At the r2SCAN level, La6CuSn2 (P-62m, hexagonal) shows a mean Bader basin volume V_Bader of La of 28.7 Å³, a mean Bader basin volume V_Bader of Cu of 29.0 Å³ and a mean Bader basin volume V_Bader of Sn of 42.0 Å³.

According to r2SCAN+rVV10, AlSbO3 (R-3, rhombohedral) has a mean Bader basin volume V_Bader of Al of 3.1 Å³, a mean Bader basin volume V_Bader of Sb of 24.1 Å³ and a mean Bader basin volume V_Bader of O of 13.8 Å³.

At the r2SCAN level, LaSc2In2 (P4/mbm, tetragonal) shows a mean Bader basin volume V_Bader of La of 27.0 Å³, a mean Bader basin volume V_Bader of Sc of 14.3 Å³ and a mean Bader basin volume V_Bader of In of 35.6 Å³.

At the r2SCAN level, La2Ni3PtGa4 (P-4m2, tetragonal) shows a mean Bader basin volume V_Bader of La of 21.1 Å³, a mean Bader basin volume V_Bader of Ni of 16.2 Å³, a mean Bader basin volume V_Bader of Pt of 23.2 Å³ and a mean Bader basin volume V_Bader of Ga of 16.1 Å³.

According to r2SCAN, ZrSe (P63/mmc, hexagonal) has a mean Bader basin volume V_Bader of Zr of 15.6 Å³ and a mean Bader basin volume V_Bader of Se of 24.3 Å³.

According to r2SCAN, Co5RhAl6 (Cmmm, orthorhombic) has a mean Bader basin volume V_Bader of Co of 17.6 Å³, a mean Bader basin volume V_Bader of Rh of 22.8 Å³ and a mean Bader basin volume V_Bader of Al of 5.1 Å³.

At the r2SCAN level, Ta5Ru6Cu (Immm, orthorhombic) shows a mean Bader basin volume V_Bader of Ta of 13.0 Å³, a mean Bader basin volume V_Bader of Ru of 17.6 Å³ and a mean Bader basin volume V_Bader of Cu of 11.8 Å³.

At the r2SCAN level, Mg2RhAu3 (Pm, monoclinic) shows a mean Bader basin volume V_Bader of Mg of 5.6 Å³, a mean Bader basin volume V_Bader of Rh of 20.6 Å³ and a mean Bader basin volume V_Bader of Au of 22.8 Å³.